[r2SCAN with HSE06 band edges] tin(IV) sulfite [P21/c], aluminum substituting for tin (Al_Sn) (remark: further charges may be stable): (0/−) defect level above the top of the valence band = 1.93 eV, (0/−) defect level below the bottom of the conduction band = 2.45 eV
[DFT-HSE06] Rb2FeBr4 [P-1]: theoretical minimum vertical gap between the valence and conduction bands = 3.58 eV
[r2SCAN+rVV10] CsLiZrCl6 [P-31c]: ΔE_f = -2.24 eV/atom
[r2SCAN+U] V(PO4)(OH) [P-1]: mean atomic volume = 10.6 Å³/atom
[r2SCAN with spin–orbit coupling] bismuth scandate [Pnma], conduction electrons: Seebeck coefficient at 300 K and a carrier concentration of 1e+18 cm⁻³ = -658 uV/K, Seebeck coefficient at 300 K and a carrier concentration of 1e+19 cm⁻³ = -461 uV/K, Seebeck coefficient at 300 K and a carrier concentration of 1e+20 cm⁻³ = -273 uV/K, Seebeck coefficient at 300 K and a carrier concentration of 1e+21 cm⁻³ = -114 uV/K
[DFT-r2SCAN] ZrAl2Si [I-4m2]: ΔE_f = -0.46 eV/atom
[r2SCAN+U] Sr2HfVO6 [C2/m]: splitting between the top valence band and the next same-spin band = 1.20 eV
[DFT-r2SCAN] Y5Hf3N8 [R-3m]: elastic constant C11 = 409 GPa, elastic constant C12 = 104 GPa, elastic constant C13 = 113 GPa, elastic constant C33 = 407 GPa, elastic constant C44 = 160 GPa, elastic constant C14 = -10.1 GPa
[r2SCAN shifted to the HSE06 gap] Li2PuSbSe4 [P2/m]: theoretical energy difference ΔE (absorption onset minus band gap) = 0.49 eV, photon energy hν at the 10 per micron onset of direct absorption = 2.74 eV, 589 nm absorption coefficient due to k-conserving transitions = 1.5 per μm, ideal PCE at 0.5 μm absorber thickness (direct transitions only) = 18.4 %
[r2SCAN+rVV10 with HSE06 band edges] monoclinic NdS2(100)/cubic SrTiO3(100) interface (remark: 4f levels left out): E_v(NdS2) - E_v(SrTiO3) = 0.819 eV, E_c(NdS2) - E_c(SrTiO3) = -1.50 eV
[DFT-HSE06] lanthanum ditelluride [C2/m] (remark: doubtful: it includes the strain energy of another functional's geometry): ΔE_f = -1.50 eV/atom
[DFT-r2SCAN] ScPt3In2 [Cmmm]: average volume of scandium atoms by Bader partitioning = 9.8 Å^3, average volume of platinum atoms by Bader partitioning = 21.8 Å^3, average volume of indium atoms by Bader partitioning = 15.3 Å^3
[r2SCAN+rVV10] AlAsS3 [C2/m]: absolute value of eQV_zz/h at the arsenic nucleus = 145 MHz, highest zero-field quadrupole resonance frequency of the As nuclei = 73.0 MHz
[r2SCAN+rVV10 shifted to the HSE06 gap] RbGaAl2Br8 [R-3]: photon energy hν at the 1 per micron onset of direct absorption = 4.77 eV, theoretical energy difference ΔE (absorption onset minus band gap) = 0.15 eV, photon energy hν at the 10 per micron onset of direct absorption = 4.98 eV, 589 nm absorption coefficient due to k-conserving transitions = 0.00 per μm, ideal PCE at 0.5 μm absorber thickness (direct transitions only) = 0.0 %
[r2SCAN+rVV10] cubic Pd3Sn(100) on a rhombohedral BaB2O4(11-20) substrate (remark: this method failed a lab check: work of separation): interfacial work of separation = 0.843 J m⁻²
[SevenNet-l3i5 (machine-learned potential)] W3Cr [Cmmm] (remark: without LO-TO splitting): highest optical phonon frequency at Γ = 267 cm^-1
[r2SCAN with HSE06 band edges] ordered Mg0.75Zn0.25O [Cmmm], chlorine substituting for oxygen (Cl_O), site 4h at 0.25 0 0.5, in the growth that favours it most: defect formation energy at mid-gap = 2.40 eV
[DFT-r2SCAN] CaHgSi [Cmcm]: bare plasma frequency ω_pl = 4.71 eV, Fermi velocity v_F (rms) = 7.80 ×10⁵ m/s, λ × ρ_0 = 18.6 ×10⁻¹⁶ Ω m², lowest plasma frequency ω_p = 3.21 eV, ω_p,max = 5.84 eV, resistivity × MFP along the best axis = 12.6 ×10⁻¹⁶ Ω m²
[r2SCAN+D3(BJ)-ATM] Ti4GaC2Se [P-6m2], (11-20) surface, 6.3 Å film: vacuum work function = 3.56 eV
[DFT-r2SCAN] SrSi7N10 [Pc]: upper bound on the polarization switching barrier = 271 meV atom⁻¹, upper bound to the double-well depth of the polar distortion = 238 meV atom⁻¹, ideal polarisation reversal field (upper limit) = 125 MV/cm, E_nonpolar − E_polar = 238 meV atom⁻¹
[DFT-HSE06] Ni2AgCuIn8 [P422], cobalt substituting for nickel (Co_Ni) (site 2 of 2), 1 in 4 (remark: doubtful: it includes the strain energy of another functional's geometry): substitutional energy = 1.20 eV
[HSEsol+SOC] Cu2HgSiS4(100) surface [I-42m], 13.5 Å film (remark: doubtful: the gap is so narrow that the bands may be crossed or inverted): theoretical minimum direct energy gap = 0.122 eV
[DFT-r2SCAN] NbSn [Pnma]: ΔE_f = 0.05 eV/atom
[DFT-r2SCAN] ScFe4B2 [Cmmm]: T_C = 986 K, mean-field critical temperature = 1320 K, θ_CW = 1320 K, bandwidth of the spin-wave dispersion = 638 meV
[DFT-r2SCAN] x-Ca2SiO4 [P21/c], at 300 K: cubic anharmonic force as a percentage of the harmonic force at classical thermal displacements = 15, 4ph percentage of the scattering rate of heat-carrying modes = 23, 100 × κ_C/(κ_P + κ_C) = 53
[DFT-PBEsol] ordered Ge0.5SiSn0.5C [P3m1], +3.6% shear strain between [1-100] and [11-20] (remark: doubtful: the k-mesh, or the interpolation on it, may be too coarse): electrical resistivity at 300 K = 32.3 μΩ cm
[r2SCAN+rVV10] cubic BP(110) on a rhombohedral Cr2O3(10-11) substrate: interfacial work of separation = 2.71 J m⁻², minimum interfacial distance = 1.43 angstrom, interface dipole = 1.17 eV
[DFT-r2SCAN] Y3Ni6Ga2 [Im-3m]: average net Bader charge per Y atom = 1.46 e, average net Bader charge per Ni atom = -0.59 e, average net Bader charge per Ga atom = -0.36 e
[DFT-r2SCAN] Zr2Co3 [Cmce]: Zr-4d N(E_F) per eV per Zr atom = 0.65, Co-3d N(E_F) per eV per Co atom = 0.60
[DFT-r2SCAN] Au5Al2Bi [Immm]: Bi 6p orbital occupancy per atom = 3.4, occupied Bi 6p band center relative to the Fermi level = -3.53 eV
[DFT-HSE06] amorphous WO3, tantalum substituting for tungsten (Ta_W), mean over sites (remark: this method missed its lab check; a learned potential made the glass): vertical charge transition level above the VBM, charge 0 to -1 = 3.03 eV, E_c − E_vert(0→-1) = 0.74 eV
[r2SCAN+rVV10] Cs4OBr2 [I4/mmm]: electron density-of-states effective mass = 0.42 m_0, effective conduction band density of states (300 K) = 6.9e+18 per cm³, energy separation to the next conduction band = 0.95 eV, hole mass = 1.1 m_0, density of states effective mass of holes = 6.1 m_0, effective density of states in the valence band at 300 K = 3.8e+20 per cm³